First-principles data

Y2Pt9Zn (P4/mmm) | r²SCAN | interband ε2 (3 eV): 16 | interband ε2 (5 eV): 9.4
Er3Ni6Al2 (Im-3m) | r²SCAN | interband ε2 (3 eV): 9.6 | interband ε2 (5 eV): 6.3
LiSrSnN (I4mm) | r²SCAN | interband ε2 (3 eV): 6.2 | interband ε2 (5 eV): 7.4
MnFe (P4/mmm) | r²SCAN | interband ε2 (3 eV): 22 | interband ε2 (5 eV): 6.6
Y2Pt4AuGe3 (P-4m2) | r²SCAN | interband ε2 (3 eV): 12 | interband ε2 (5 eV): 7.8
Ca2RhGa3 (P63/mmc) | r²SCAN | interband ε2 (0.5 eV): 58 | interband ε2 (0.75 eV): 27 | interband ε2 (1 eV): 32 | interband ε2 (1.25 eV): 22 | interband ε2 (1.5 eV): 17 | interband ε2 (2 eV): 21
Mg4NiCu (P6_222) | r²SCAN | interband ε2 (0.5 eV): 141 | interband ε2 (0.75 eV): 66 | interband ε2 (1 eV): 40 | interband ε2 (1.25 eV): 37 | interband ε2 (1.5 eV): 29 | interband ε2 (2 eV): 19
BaCu2Al9 (I4_1/amd) | r²SCAN | interband ε2 (3 eV): 14 | interband ε2 (5 eV): 4.4
Mg6Rh2Pd (P-3m1) | r²SCAN | interband ε2 (0.5 eV): 72 | interband ε2 (0.75 eV): 52 | interband ε2 (1 eV): 30 | interband ε2 (1.25 eV): 20 | interband ε2 (1.5 eV): 18 | interband ε2 (2 eV): 11
Zr2InSb3 (P-4m2) | r²SCAN | interband ε2 (0.5 eV): 33 | interband ε2 (0.75 eV): 25 | interband ε2 (1 eV): 19 | interband ε2 (1.25 eV): 14 | interband ε2 (1.5 eV): 13 | interband ε2 (2 eV): 14
Ir3Pt (R-3m) | r²SCAN | interband ε2 (3 eV): 16 | interband ε2 (5 eV): 5.8
SrMgGa2Al (I-4m2) | r²SCAN | interband ε2 (3 eV): 19 | interband ε2 (5 eV): 4.7
TiIrPtZn (I-4m2) | r²SCAN | interband ε2 (0.5 eV): 12 | interband ε2 (0.75 eV): 11 | interband ε2 (1 eV): 13 | interband ε2 (1.25 eV): 16 | interband ε2 (1.5 eV): 16 | interband ε2 (2 eV): 28
ScHfFe4 (F-43m) | r²SCAN | interband ε2 (3 eV): 14 | interband ε2 (5 eV): 8.1
Sr3Pd3Zn2 (Cmcm) | r²SCAN | interband ε2 (3 eV): 7.9 | interband ε2 (5 eV): 3.3
Ti4Ru5Sn (P4/mmm) | r²SCAN | interband ε2 (0.5 eV): 19 | interband ε2 (0.75 eV): 21 | interband ε2 (1 eV): 17 | interband ε2 (1.25 eV): 19 | interband ε2 (1.5 eV): 26 | interband ε2 (2 eV): 35